SCAN+rVV10 gives rhombohedral tantalum diselenide (space group R-3m, #166) a unit cell volume (hexagonal axes) of 202.1 Å³ and a number of atoms in the cell of 9.
r2SCAN gives rhombohedral Al3 Hf2 V1 (space group R-3m, #166) a unit cell volume (hexagonal axes) of 311.4 Å³, a number of formula units Z of 3 and a volume per atom of 17.30 Å³.
r2SCAN+D3(BJ) predicts that K3ZnH5 (space group I4/mcm) has a volume of the conventional unit cell (36 atoms) of 598.6 Å³.
r2SCAN+D4 gives trigonal Cl2 Nb1 Se2 Ta1 (space group P3m1, #156) a unit cell volume of 126.3 Å³, a number of formula units Z of 1 and a volume per atom of 21.05 Å³.
PET-OMat-S (machine-learned potential) gives rhombohedral Al2 C2 N1 Zr5 (space group R-3m, #166) a volume of the unit cell (hexagonal axes) of 487.7 Å³, a number of atoms in the cell of 30 and a volume per atom of 16.26 Å³.
HSE06 gives CaIrO3-type Al2O3 (space group Cmcm) a volume of the conventional unit cell (Z = 4) of 162.7 Å³.
r2SCAN+U predicts that monoclinic C1 Na2 O7 P1 V1 (space group P2<sub>1</sub>, #4) has a unit cell volume of 296.2 Å³, a number of formula units Z of 2 and a volume per atom of 12.34 Å³.
r2SCAN predicts that Cd2Sn2SSe3 (space group Pmm2) has a unit cell volume of 197.0 Å³ and a number of formula units Z of 1.
MACE-MPA-0 (machine-learned potential) predicts that ST12 germanium has a conventional cell volume (12 atoms) of 263.5 Å³.
LDA predicts that iridarsenite (IrAs2) (space group P21/c) has a cell volume (12 atoms) of 205.3 Å³.
PBEsol predicts that orthorhombic Bi1 La1 Sn1 (space group Cmcm, #63) has a unit-cell volume of 360.6 Å³ and a number of atoms in the cell of 12.
MACE-MPA-0 (machine-learned potential) predicts that monoclinic Cd2 Ga1 Li1 S3 Se1 (space group Cm, #8) has a cell volume (Z = 2) of 388.9 Å³.
PBEsol predicts that tetragonal Co1 Ni5 Pt4 (space group P4/mmm, #123) has a unit cell volume of 123.9 Å³ and a number of atoms in the cell of 10.
MACE-MPA-0 (machine-learned potential) predicts that rhombohedral Ge4 Ti7 (space group R-3m, #166) has a volume of the conventional unit cell (hexagonal axes, Z = 3) of 532.7 Å³ and a volume per atom of 16.14 Å³.
r2SCAN gives hexagonal sodium antimonide (space group P6<sub>3</sub>/mmc, #194) a volume of the unit cell (Z = 2) of 232.2 Å³.
PBE0 predicts that CsRb2LiF4 (space group Imm2) has a volume of the unit cell (16 atoms) of 332.0 Å³.
HSE06+D3 predicts that tetragonal Ag1 Al1 Se4 Sn1 (space group I-4, #82) has a unit-cell volume of 359.1 Å³ and a number of atoms in the cell of 14.
vdW-DF3-opt2 predicts that monoclinic selenium oxydifluoride (space group P2<sub>1</sub>/m, #11) has a unit cell volume (8 atoms) of 127.9 Å³ and a volume per atom of 15.99 Å³.
rSCAN gives orthorhombic Mo3 W4 (space group Fmm2, #42) a volume of the unit cell of 443.5 Å³ and a number of formula units Z of 4.
r2SCAN predicts that rhombohedral lead hafnate (space group R-3, #148) has a volume of the conventional unit cell (hexagonal axes) of 522.6 Å³ and a number of atoms in the cell of 30.
r2SCAN predicts that trigonal Co3 Ga5 Ni4 (space group P-3m1, #164) has a unit cell volume (24 atoms) of 283.2 Å³.
r2SCAN gives rhombohedral Cl6 Cs1 Na1 Sr2 (space group R3, #146) a unit cell volume (hexagonal axes) of 993.0 Å³ and a number of formula units Z of 3.
PBEsol gives tetragonal C1 Ti1 W1 (space group I-4m2, #119) a unit-cell volume of 151.6 Å³ and a number of formula units Z of 4.
r2SCAN gives MnRhPtZn (space group F-43m) a unit cell volume of 224.0 Å³ and a number of atoms in the cell of 16.
AM05 predicts that TiMo3 (space group Pm-3n) has a volume of the conventional unit cell of 123.5 Å³ and a number of formula units Z of 2.
PBE gives orthorhombic Ca1 I3 Rb1 (space group Pnma, #62) a unit cell volume (20 atoms) of 882.4 Å³.
optB88-vdW gives hexagonal barium manganite (space group P6<sub>3</sub>mc, #186) a unit cell volume of 135.2 Å³ and a number of formula units Z of 2.
MACE-MPA-0 (machine-learned potential) predicts that tetragonal Fe1 Hf4 Zn1 (space group P4/mmm, #123) has a conventional cell volume (Z = 1) of 111.0 Å³ and a volume per atom of 18.50 Å³.
Stillinger-Weber (force field) predicts that trigonal ordered CdSe<sub>0.5</sub>Te<sub>0.5</sub> (space group P3m1, #156) has a conventional cell volume (4 atoms) of 122.9 Å³.
LDA predicts that rhombohedral As2 Ir1 Mg1 (space group R3m, #160) has a cell volume (hexagonal axes) of 272.8 Å³ and a number of formula units Z of 3.
PBE predicts that Zr12MnNiTe4 (space group P-62m) has a volume of the conventional unit cell (Z = 1) of 383.9 Å³.
r2SCAN+U predicts that tetragonal F10 Fe1 Mn2 Ni2 (space group P4<sub>2</sub>/mnm, #136) has a unit cell volume of 365.1 Å³ and a number of atoms in the cell of 30.